DFT results

Si0.2C0.529N0.271:H glass (15 at.% H, 3.127 g/cm3)
functional: r²SCAN+rVV10
remark: a learned potential made the glass
Young's modulus: 377.154 GPa
mean coordination: 3.641
mean bond length: 1.618 Å
formation energy: -0.054 eV/atom
pressure: 19.437 GPa

SiN glass (2.738 g/cm3)
functional: r²SCAN+rVV10
remark: a learned potential made the glass
Young's modulus: 212 GPa
mean coordination: 3.50
mean bond length: 1.850 Å
formation energy: -0.839 eV/atom
pressure: -5.8 GPa

CuZn9O10 (P1)
functional: r²SCAN+U+rVV10
Young's modulus: 106 GPa

B0.614N0.386:H glass (17 at.% H, 2.584 g/cm3)
functional: r²SCAN+rVV10
remark: a learned potential made the glass
Young's modulus: 375.691 GPa
mean coordination: 4.080
mean bond length: 1.605 Å
formation energy: -0.519 eV/atom
pressure: 6.301 GPa